DFT results

[PBE+U] trigonal SrNi2Ge2O8 in P-3c1: unit cell volume (Z = 2) = 405.9 Å³
[DFT-r2SCAN] orthorhombic Ga2HfO5 in Cmcm: unit cell volume (32 atoms) = 382.7 Å³
[r²SCAN+rVV10] orthorhombic NbSnSb in Fmmm: unit cell volume = 525.1 Å³, number of atoms in the cell = 24
[DFT-PBE] AlIn3N4 in P3m1: unit cell volume = 116.9 Å³, number of atoms in the cell = 8
[r²SCAN+rVV10] orthorhombic PHF4 in Pnma: unit cell volume = 282.5 Å³, number of atoms in the cell = 24
[DFT (LDA)] hexagonal AlHfZn4 in P6/mmm: unit cell volume (6 atoms) = 89.47 Å³, volume per atom = 14.91 Å³
[DFT-r2SCAN] CaAu6Ga4 in P-6: unit cell volume = 220.4 Å³, number of atoms in the cell = 11, volume per atom = 20.04 Å³
[DFT-PBEsol] FeAs2 in Pnnm: unit cell volume (6 atoms) = 88.23 Å³